Calculations on C$_{16}$H$_{4}$I$_{4}$P$_{4}$ (space group No. 2) (at 1.5 gigapascals) with r²SCAN+D3(BJ) yield a lattice constant a of 6.470 Å, a lattice constant b of 6.526 Å, a lattice constant c of 11.19 Å, a density of 3.162 g/cm³, a mean distance to the nearest neighbour of 1.454 Å and a mean distance from the P site to its 2 nearest neighbours of 1.742 Å.